Calculated properties

- TiZn3 (P63/mmc): r²SCAN mean net atomic charge of Ti from Bader analysis 1.25 e, mean net atomic charge of Zn from Bader analysis -0.42 e
- GaAs, Se(As)–V(As) center: HSE (remark: the host may rearrange around Se_As–v_As(0); Se_As–v_As can rearrange into a lower defect; v_As can rearrange into a lower defect) pairing energy (positive means attraction) for EF = Ev + Eg/2 0.33 eV, pairing energy (positive means attraction) for neutral defects 1.28 eV